DFT results

NdCdGa (space group P-62m, No. 189); r²SCAN + spin-orbit coupling (remark: The undoped crystal's own electrons and holes change the coefficient by 10 μV/K or more up to 10²⁰ per cm³ at 300 K, up to 10²¹ at 600 K and up to 10²¹ at 900 K, and the second set's often at heavier doping and lower temperature too. Those values, of which some even have their sign reversed, hang on the overlap, and on giving electrons and holes the same relaxation time. r2SCAN can close a real gap. In the DFT code and without spin-orbit coupling, HSE06 gives these bands no gap); undoped conductivity over relaxation time (a, 300 K) 20 ×10¹⁸ per Ω m s; undoped conductivity over relaxation time (a, 600 K) 21 ×10¹⁸ per Ω m s; undoped conductivity over relaxation time (a, 900 K) 24 ×10¹⁸ per Ω m s; undoped conductivity over relaxation time (c, 300 K) 81 ×10¹⁸ per Ω m s; undoped conductivity over relaxation time (c, 600 K) 81 ×10¹⁸ per Ω m s; undoped conductivity over relaxation time (c, 900 K) 86 ×10¹⁸ per Ω m s